1. SnCrPtO6 [P4_2nm, no. 102]: DFT-r2SCAN heat capacity at constant volume (50 K) 16.2 J/(mol K), heat capacity at constant volume (100 K) 55.8 J/(mol K), heat capacity at constant volume (200 K) 122.4 J/(mol K), heat capacity at constant volume (298 K) 162.0 J/(mol K), heat capacity at constant volume (600 K) 204.3 J/(mol K), heat capacity at constant volume (1000 K) 216.9 J/(mol K)
2. Al4Ag3MgBa2 [P-4m2, no. 115]: DFT-r2SCAN ΔE_hull 107 meV/atom, cohesive energy 3.05 eV/atom, N(EF) 0.63 per eV per atom, bare Sommerfeld coefficient 14.8 mJ/(mol K²), crystallographic density Dx 4.97 g/cm3
3. AgCu7 [P4/mmm, no. 123]: DFT-r2SCAN ΔE_hull 57 meV/atom, cohesive energy 3.71 eV/atom, N(EF) 0.31 per eV per atom, bare Sommerfeld coefficient 5.76 mJ/(mol K²), crystallographic density Dx 9.41 g/cm3
4. Au6PtBa12 [R-3, no. 148]: DFT-r2SCAN ΔE_hull 21 meV/atom, cohesive energy 3.29 eV/atom, N(EF) 0.78 per eV per atom, bare Sommerfeld coefficient 35.1 mJ/(mol K²), crystallographic density Dx 6.08 g/cm3, formation energy E_f calculated with spin–orbit coupling (SOC) -0.612 eV/atom
5. Al5Co [P-3m1, no. 164]: PBEsol+DMFT γel 11.010 mJ/(mol K²)
6. Sc2Co2Sn2C [C2/m]: DFT-r2SCAN ΔE_hull 105 meV/atom, cohesive energy 4.87 eV/atom, N(EF) 0.62 per eV per atom, bare Sommerfeld coefficient 10.22 mJ/(mol K²), crystallographic density Dx 6.51 g/cm3, formation energy E_f calculated with spin–orbit coupling (SOC) -0.345 eV/atom
7. AuPd5P [P4/mmm, no. 123]: DFT-r2SCAN ΔE_hull 13 meV/atom, cohesive energy 4.23 eV/atom, N(EF) 0.41 per eV per atom, bare Sommerfeld coefficient 6.86 mJ/(mol K²), crystallographic density Dx 11.74 g/cm3, formation energy E_f calculated with spin–orbit coupling (SOC) -0.330 eV/atom
8. Ir2InTe3 [P-3m1, no. 164]: r2SCAN+rVV10 ΔE_hull 112 meV/atom, cohesive energy 4.46 eV/atom, N(EF) 0.58 per eV per atom, bare Sommerfeld coefficient 8.22 mJ/(mol K²), crystallographic density Dx 10.25 g/cm3, formation energy E_f calculated with spin–orbit coupling (SOC) -0.220 eV/atom
9. PtPd2Rh2Fe4 [C2/m, no. 12]: DFT-r2SCAN ΔE_hull 95 meV/atom, cohesive energy 4.96 eV/atom, N(EF) 0.59 per eV per atom, bare Sommerfeld coefficient 12.51 mJ/(mol K²), crystallographic density Dx 11.22 g/cm3, formation energy E_f calculated with spin–orbit coupling (SOC) -0.134 eV/atom
10. La8CoRh5 [I-4]: DFT-r2SCAN ΔE_hull 48 meV/atom, cohesive energy 5.11 eV/atom, N(EF) 0.73 per eV per atom, bare Sommerfeld coefficient 23.9 mJ/(mol K²), crystallographic density Dx 7.80 g/cm3
11. Ga4Cu3PtSr2 [P-4m2, no. 115]: DFT-r2SCAN ΔE_hull 56 meV/atom, cohesive energy 3.69 eV/atom, N(EF) 0.45 per eV per atom, bare Sommerfeld coefficient 10.5 mJ/(mol K²), crystallographic density Dx 7.35 g/cm3, formation energy E_f calculated with spin–orbit coupling (SOC) -0.453 eV/atom
12. A15 Cr3Si: PBEsol+DMFT γel 8.112 mJ/(mol K²)
13. MoVS2Te2 [Cm, no. 8]: PBEsol+DMFT γel 25.266 mJ/(mol K²)
14. AlSr3O [Pm-3m, no. 221]: r2SCAN+rVV10 ΔE_hull 14 meV/atom, cohesive energy 3.79 eV/atom, N(EF) 0.39 per eV per atom, bare Sommerfeld coefficient 4.65 mJ/(mol K²), crystallographic density Dx 3.72 g/cm3
15. Bi3La4 [I-43d, no. 220]: PBEsol, harmonic top-to-bottom frequency ratio of the lowest-lying gap in the PBEsol phonon spectrum (1 when there is no gap) 1, PBEsol zero-point energy 15.5 meV/atom, vibrational entropy at 298 K (PBEsol) 347.9 J/(mol K)
16. Sc10Sn3Sb3 [P-62m]: DFT-r2SCAN ΔE_hull 2 meV/atom, cohesive energy 4.47 eV/atom, N(EF) 0.73 per eV per atom, bare Sommerfeld coefficient 27.5 mJ/(mol K²), crystallographic density Dx 5.26 g/cm3, formation energy E_f calculated with spin–orbit coupling (SOC) -0.861 eV/atom